Computed values

Formula, Space group, Case, Theory, Remark, Result
Tl2SiS3, "P-1, #2", "lead at the thallium position, atomic position 2i: 0.31, 0.26, 0.61", r²SCAN+rVV10 with HSE06 band edges, -, (+1/0) level relative to the valence band maximum 2.18 eV; (+1/0) level's depth below the conduction band minimum 0.46 eV; (0/−1) level relative to the valence band maximum 2.32 eV; (0/−1) level's depth below the conduction band minimum 0.32 eV
orthorhombic SiSe2, Ibam, B on Si's site, DD-RSH-CAM, -, (0/−1) level relative to the valence band maximum 1.16 eV; (0/−1) level's depth below the conduction band minimum 2.31 eV
aluminum nitride, -, carbon at the nitrogen position, HSE06, -, (+1/0) level relative to the valence band maximum 0.71 eV; (+1/0) level's depth below the conduction band minimum 4.89 eV; (0/−1) level relative to the valence band maximum 1.69 eV; (0/−1) level's depth below the conduction band minimum 3.91 eV
Cd2ZnTe2Se, Cmc21, F on Se's site, HSE06, -, (+1/−1) level relative to the valence band maximum 1.44 eV; (+1/−1) level's depth below the conduction band minimum 0.31 eV
ZnBeGe2N4, "I-4, #82", gadolinium at the zinc position, HSE06, 4f levels left out, (+1/0) level relative to the valence band maximum 3.79 eV; (+1/0) level's depth below the conduction band minimum 0.04 eV
Sn2TeSe6, "C2/m, #12", hydrogen interstitial, DD-RSH-CAM, -, (+1/0) level relative to the valence band maximum 0.63 eV; (+1/0) level's depth below the conduction band minimum 0.00 eV
BiScTe3, "R3m, #160", antisite tellurium on the bismuth sublattice, r²SCAN+rVV10 with HSE06 band edges, further charges may be stable, (+1/0) level relative to the valence band maximum 0.38 eV; (+1/0) level's depth below the conduction band minimum 0.91 eV; (0/−1) level relative to the valence band maximum 0.57 eV; (0/−1) level's depth below the conduction band minimum 0.72 eV; (−1/−3) level relative to the valence band maximum 0.60 eV; (−1/−3) level's depth below the conduction band minimum 0.68 eV
CsNaTe, "P4/nmm, #129", vacant tellurium site, HSE06, further charges may be stable, (+2/+1) level relative to the valence band maximum 1.14 eV; (+2/+1) level's depth below the conduction band minimum 1.75 eV; (+1/0) level relative to the valence band maximum 2.09 eV; (+1/0) level's depth below the conduction band minimum 0.81 eV
Ag2CdGeTeSe3, Cm, "N on Se's site, site 2a at 0.85 0 0.71", r²SCAN+rVV10 with HSE06 band edges, -, (0/−1) level relative to the valence band maximum 0.03 eV; (0/−1) level's depth below the conduction band minimum 0.66 eV
CaMgGe2O6, "C2/c, #15", "fluorine at the oxygen position, 8f site, fractional coordinates 0.14, 0.26, 0.66", HSE06, -, (+1/−1) level relative to the valence band maximum 4.14 eV; (+1/−1) level's depth below the conduction band minimum 1.03 eV
LaAgOTe, "P4/nmm, #129", antisite lanthanum on the silver sublattice, r²SCAN with HSE06 band edges, -, (+2/+1) level relative to the valence band maximum 1.32 eV; (+2/+1) level's depth below the conduction band minimum 1.07 eV; (+1/0) level relative to the valence band maximum 1.58 eV; (+1/0) level's depth below the conduction band minimum 0.82 eV; (0/−1) level relative to the valence band maximum 1.65 eV; (0/−1) level's depth below the conduction band minimum 0.75 eV
HgCdTe2, P-4m2, interstitial Cd, r²SCAN+rVV10 with HSE06 band edges, further charges may be stable, (+2/+1) level relative to the valence band maximum 0.71 eV; (+2/+1) level's depth below the conduction band minimum 0.01 eV; (+1/0) level relative to the valence band maximum 0.72 eV; (+1/0) level's depth below the conduction band minimum 0.00 eV
amorphous Si2N2O, -, "chlorine at the nitrogen position, site average", HSE06, this method failed its lab check in oxides; a learned potential made the glass, (0/−1) level relative to the valence band maximum 3.64 eV; (0/−1) level's depth below the conduction band minimum 1.04 eV; (+2/0) level relative to the valence band maximum 1.95 eV; (+2/0) level's depth below the conduction band minimum 2.74 eV
MgGa2GeN4, I-42m, O on N's site, r²SCAN with HSE06 band edges, -, (+1/0) level relative to the valence band maximum 3.39 eV; (+1/0) level's depth below the conduction band minimum 0.03 eV
K2LiAlH6, "R-3m, #166", dysprosium at the lithium position, DD-RSH-CAM, 4f levels left out, (−1/−2) level relative to the valence band maximum 5.03 eV; (−1/−2) level's depth below the conduction band minimum 0.12 eV
bulk Janus 2H-molybdenum sulfide selenide, -, holmium at the molybdenum position, HSE06, further charges may be stable; 4f levels left out, (0/−1) level relative to the valence band maximum 0.31 eV; (0/−1) level's depth below the conduction band minimum 1.05 eV